Calculated properties

With DFT-HSE06, we obtain for Sb vacancy in ScSbTe3 [Pnma] a (+1/-1) transition level above the valence band of 0.28 eV, a (+1/-1) transition level below the conduction band of 0.87 eV, a (-1/-3) transition level above the valence band of 0.68 eV and a (-1/-3) transition level below the conduction band of 0.47 eV.